PBEsol run on Rh2Ni(001) (Pmmn, no. 59), film thickness 15.5 Å finished: work function = 4.86 eV
r2SCAN run on HfV2N3(130) (Immm, no. 71) finished: work function = 2.82 eV
r2SCAN run on HfTi2C(100) (Cmmm, no. 65) finished: work function = 4.06 eV
r2SCAN run on HfOsAs(10-10) (P-62m, no. 189), film thickness 16.9 Å finished: work function = 3.93 eV
r2SCAN run on Sr2BiO4(011) (Pbam, no. 55) finished: work function = 3.59 eV
r2SCAN run on ordered Hf0.8Ti0.2C(001) (I4/m, no. 87), Hf4TiC5-terminated, with Hf4TiC5 beneath finished: work function = 4.21 eV
PBEsol run on LiNi2Be(110) (Fm-3m, no. 225), spin-unpolarized finished: work function = 3.73 eV
r2SCAN run on Mn5Ge(100) (Cmmm, no. 65), film thickness 3.7 Å (remark: doubtful) finished: work function = 4.27 eV
r2SCAN run on Sc4ZrO (C2/c), (001) surface, ending in Sc over Sc and O finished: work function = 2.87 eV
r2SCAN run on Mg3Ti2Al18(100) (Fd-3m, no. 227), terminated by 2 Al, with 4 Al beneath finished: work function = 4.23 eV
HSE06 run on Pd2Cu(001) (I4/mmm, no. 139), film thickness 11.0 Å finished: work function = 5.10 eV
r2SCAN run on MnIr4(101) (I4/m, no. 87), Mn-terminated, with Ir beneath finished: work function = 4.19 eV